First-principles data

DFT (r2SCAN) gives Cs2SiF6 in P6_3mc a unit cell volume of 330.7 Å³ and a number of atoms in the cell of 18.
DFT (r2SCAN) predicts that NiTc3V4 in Im-3m has a unit cell volume (Z = 2) of 213.4 Å³.
DFT (r2SCAN) gives AlV2C MAX phase a unit cell volume of 95.12 Å³ and a number of atoms in the cell of 8.
PET-MAD-S 1.6 (machine-learned potential) gives MgBa2F6 in P-3m1 a unit cell volume of 148.9 Å³ and a number of formula units Z of 1.
optB88-vdW predicts that NaSbS2 in C2/m has a unit cell volume (8 atoms) of 183.7 Å³.
DFT (r2SCAN) predicts that ordered HgS0.25Se0.25Te0.5 in P3m1 has a unit cell volume (16 atoms) of 507.0 Å³.
DFT (r2SCAN) predicts that Tl11Cd2Cs5 in Amm2 has a unit cell volume (36 atoms) of 1409 Å³ and a volume per atom of 39.14 Å³.
DFT (PBE) predicts that WTiO4 in Cmmm has a unit cell volume of 132.5 Å³, a number of formula units Z of 2 and a volume per atom of 11.04 Å³.
r2SCAN+rVV10 predicts that In2YTlBr6 in R3 has a unit cell volume (hexagonal axes) of 1051 Å³ and a number of formula units Z of 3.
PET-OMat-S+D3(BJ) (machine-learned potential) gives ordered AlP0.2As0.8 in Cm a unit cell volume (20 atoms) of 444.7 Å³ and a volume per atom of 22.23 Å³.
DFT (r2SCAN) gives YTb3N4 in Cmmm a unit cell volume (Z = 2) of 238.1 Å³.
DFT-LDA gives CuAu-ordered GaCuSe2 a unit cell volume (4 atoms) of 85.92 Å³.